[r2SCAN+rVV10 with HSE06 band edges] orthorhombic YF3(101)/fluorite CaF2(111) heterojunction: hole barrier from YF3 into CaF2 = -0.726 eV, electron barrier from CaF2 into YF3 = 0.0950 eV
[r2SCAN+rVV10 with HSE06 band edges] perovskite YCrO3(001)/cubic SrTiO3(110) heterojunction: hole barrier from YCrO3 into SrTiO3 = 0.957 eV, electron barrier from SrTiO3 into YCrO3 = 2.05 eV
[r2SCAN+rVV10 with HSE06 band edges] cubic ScF3(110)/cubic BaSnO3(110) heterojunction, fit 2: hole barrier from ScF3 into BaSnO3 = -3.17 eV, electron barrier from BaSnO3 into ScF3 = 3.04 eV